At the r2SCAN level, BaPd3Zn2 (P6/mmm, #191) shows an ε″ (interband, 0.5 eV) of 40, an ε″ (interband, 0.75 eV) of 21, an ε″ (interband, 1 eV) of 13, an ε″ (interband, 1.25 eV) of 13, an ε″ (interband, 1.5 eV) of 14 and an ε″ (interband, 2 eV) of 16.
At the r2SCAN level, Ruddlesden–Popper O7Sr3Zr2 (Cmc21, #36) shows a phonon thermal conductivity κph in the direction where it is highest, from the Boltzmann equation with r2SCAN at room temperature of 2.41 W/m-K.
According to HSE06 + SOC, conduction electrons in In2Te6Zn3 (R3, #146) has a maximum S²σ/τ at room temperature of 15 ×10¹⁰ W/(m K² s), a maximum S²σ/τ at 600 K of 36 ×10¹⁰ W/(m K² s) and a maximum S²σ/τ at 900 K of 51 ×10¹⁰ W/(m K² s).
At the HSE06 level, the Ga2O3(100) surface (Pbcn, #60) (14.7 Å thick) shows a surface energy σ of 1.2 J m-2.
According to PBEsol, Y2Zn2In (P4/mbm) has a lowest zone-center optical phonon frequency (negative if imaginary) of 65.65 cm-1.
According to r2SCAN, FrRb2PdF5 (P4/mbm) has a 4p orbital population per Rb atom (occupied states) of 6.0, an occupied Rb 4p band center relative to the valence band maximum of -8.41 eV, a 4d orbital population per Pd atom (occupied states) of 8.4, an occupied Pd 4d band center relative to the valence band maximum of -1.09 eV, a 2p orbital population per F atom (occupied states) of 5.7 and an occupied F 2p band center relative to the valence band maximum of -2.72 eV.
At the r2SCAN level, ZrGaGe (Cmcm) shows an ε″ (interband, 3 eV) of 20 and an ε″ (interband, 5 eV) of 12.
According to rev-vdW-DF2, Nb6RhW (I4/mmm, #139) (remark: doubtful: it includes the strain energy of another functional's geometry) has a formation energy of -0.1 eV/atom.
According to r2SCAN, Co2Lu2Pb (Cmmm, #65) has a mean atoms-in-molecules (AIM) charge on Lu of 1.54 e, a mean atoms-in-molecules (AIM) charge on Co of -0.98 e and a mean atoms-in-molecules (AIM) charge on Pb of -1.12 e.
At the LDA level, Cs2PtP2 (Cmcm) shows a formation energy of -0.6 eV/atom.
At the r2SCAN+rVV10 level, the (100) surface of CuAu2NbSe4 (P-42m) shows a surface ionization potential of 4.8 eV.
According to r2SCAN, PbSnS2 (P4/mmm) has a formation energy of -0.5 eV/atom.